crystal & symmetry & method & result \\
\hline
Rb3Sc3ZrSe8 & R-3m & r2SCAN+rVV10 & hole effective mass in the ab plane 0.39 m0; hole effective mass along the c axis 11 m0 \\
α-samarium(III) sulfide & Pnma, orthorhombic & r²SCAN & hole effective mass along a 0.67 m0; hole effective mass along the c axis 0.83 m0; hole effective mass along b 1.2 m0 \\
Ba$_2$AlTiTe$_5$ & Cmc2$_1$, orthorhombic & r2SCAN+rVV10 & hole effective mass along a 1.2 m0; hole effective mass along the c axis 28 m0 \\
Ca2NpMoO6 & P21/c & r2SCAN+U & hole effective mass m$_h$* at 16° from [100] 8.3 m0; valence-band hole effective mass at an angle of 16° to the reciprocal axis c* 9.1 m0; hole effective mass along b 14 m0 \\
Ga$_2$SiSe & I$\bar{4}$2d, tetragonal & r²SCAN & hole effective mass in the ab plane 0.45 m0; hole effective mass along the c axis 0.55 m0 \\
Tl$_2$NdBiS$_4$ & P2/m, monoclinic & r2SCAN+rVV10 & valence-band hole effective mass at an angle of 6° to the reciprocal axis c* 0.30 m0; hole effective mass along b 0.53 m0; hole effective mass m$_h$* at 6° from [100] 0.55 m0 \\
C$_8$H$_8$Br$_2$O$_6$ & P2$_1$/c, monoclinic & r2SCAN+rVV10 & hole effective mass along b 3.6 m0; hole effective mass along the c axis 6.8 m0 \\
NaTl$_3$Fe$_2$Cl$_8$ & C2, monoclinic & r2SCAN+U+rVV10 & hole effective mass along b 35 m0 \\
BaWO$_2$F$_4$ & P2/c, monoclinic & r²SCAN & effective mass of holes at 3° to the bc-plane normal 16 m0; hole effective mass along b 46 m0 \\
Tm$_5$Re$_2$O$_{12}$ & C2/m, monoclinic & r²SCAN & hole effective mass along b 0.60 m0; hole effective mass along a 3.7 m0; hole effective mass perpendicular to the ab plane 50 m0 \\
Cs$_4$Pm$_3$TbSe$_8$ & R$\bar{3}$m, rhombohedral & r2SCAN+rVV10 & hole effective mass in the ab plane 0.54 m0; hole effective mass along the c axis 3.5 m0 \\
RbIrPbH$_6$ & P3m1, trigonal & r²SCAN & hole effective mass in the ab plane 4.6 m0; hole effective mass along the c axis 1.7 m0 \\